DFT results

HSE06 + SOC predicts that holes in Bi$_{2}$GeSe$_{4}$ (space group R$\bar{3}$m, rhombohedral) has a S at carrier concentration 1e+18 cm⁻³ and T = 300 K of 319 uV/K, a S at carrier concentration 1e+19 cm⁻³ and T = 300 K of 167 uV/K, a S at carrier concentration 1e+20 cm⁻³ and T = 300 K of 135 uV/K and a S at carrier concentration 1e+21 cm⁻³ and T = 300 K of 64 uV/K.
r²SCAN+rVV10 gives NaAu$_{3}$HfTe$_{4}$ (space group P$\bar{4}$3m, cubic) a principal component of the electric field gradient at the sodium site of 0.00 ×10²¹ V/m², a principal component of the electric field gradient at the hafnium site of 0.00 ×10²¹ V/m², a principal component of the electric field gradient at the tellurium site of -25.9 ×10²¹ V/m² and a η of the EFG at Te of 0.00.